First-principles data

## TaNiSi in C2/m, #12
r²SCAN results
unit cell volume (Z = 4): 159.5 Å³
volume per atom: 13.30 Å³

## Ba₂PdLi in R3m, #160
PBEsol results
conventional cell volume (hexagonal axes, Z = 3): 430.8 Å³

## PtCu4 in I4/m
PBEsol results
unit cell volume: 121.7 Å³
number of atoms in the cell: 10

## ordered Cs₀.₅Rb₀.₅SnCl₃ in P4/mmm, #123
PET-OMat-S (machine-learned potential) results
volume of the conventional unit cell: 355.1 Å³
number of atoms in the cell: 10
volume per atom: 35.51 Å³

## YSc₃S₆ in P2₁/m, #11
r²SCAN+rVV10 results
unit cell volume: 402.8 Å³
number of atoms in the cell: 20
volume per atom: 20.14 Å³

## Ta₂NbN₃ in P-6m2, #187
PBEsol results
cell volume V (Z = 1): 63.84 Å³
volume per atom: 10.64 Å³

## Ba₃Hf₂O₇ in I4/mmm, #139
HSE06 results
cell volume: 379.0 Å³
number of atoms in the cell: 24

## Zr₃SSe₅ in P3m1, #156
LDA results
cell volume (Z = 1): 208.5 Å³
volume per atom: 23.17 Å³

## BiThTe₂ in P-3m1, #164
r²SCAN+rVV10 results
cell volume V (8 atoms): 312.8 Å³

## Cs₁₀TaAsS₈Cl₄ in Imm2, #44
HSEsol results
conventional cell volume (Z = 2): 1875 Å³

## Pt₂NiAgCo₈ in P2/m, #10
EAM (force field) results
cell volume: 145.5 Å³
number of atoms in the cell: 12

## ordered FrRbAg₂Te₁.₅Se₀.₅ in Cm, #8
PET-MAD-S 1.6+D3(BJ) (machine-learned potential) results
volume of the conventional unit cell (24 atoms): 831.2 Å³
volume per atom: 34.63 Å³

## HgCdSTe in R3m, #160
PET-OMat-S (machine-learned potential) results
volume of the unit cell (hexagonal axes): 755.1 Å³
number of formula units Z: 6

## antifluorite Na2Se in Fm-3m
PBE results
unit cell volume: 319.6 Å³
number of formula units Z: 4
volume per atom: 26.64 Å³

## Co₄GeSi₃ in P2₁, #4
r²SCAN results
unit cell volume: 187.5 Å³
number of formula units Z: 2

## LuBO₃ in Cmcm, #63
r²SCAN+rVV10 results
volume of the conventional unit cell (Z = 12): 621.6 Å³
volume per atom: 10.36 Å³

## Sr₂TiPbO₆ in Amm2, #38
PBE results
unit cell volume (Z = 2): 289.3 Å³
volume per atom: 14.47 Å³

## Ir₅Cu in P4/mmm, #123
PBEsol results
volume of the unit cell (Z = 1): 82.20 Å³
volume per atom: 13.70 Å³

## Ni₈GeSi₇ in Pm, #6
GFN1-xTB (tight binding) results
remark: doubtful: it relaxed to a cell whose proportions differ from the given one's by over 8%
unit cell volume: 222.4 Å³
number of formula units Z: 1

## Sc₅In₂N₇ in I4/mmm, #139
PET-OMat-S (machine-learned potential) results
conventional cell volume (28 atoms): 335.6 Å³

## Ni₂SbAs in P-6m2, #187
PBEsol results
volume of the unit cell: 61.55 Å³
number of formula units Z: 1

## Y₂Sc₃N₅ in I4/mmm, #139
MACE-MPA-0 (machine-learned potential) results
cell volume (Z = 2): 259.1 Å³

## K₂SiF₂Br₂Cl₂ in Fmmm, #69
PET-MAD-S 1.6 (machine-learned potential) results
cell volume V (Z = 4): 880.9 Å³
volume per atom: 24.47 Å³

## RbSrSb in P4/nmm, #129
r²SCAN results
unit-cell volume: 276.4 Å³
number of formula units Z: 2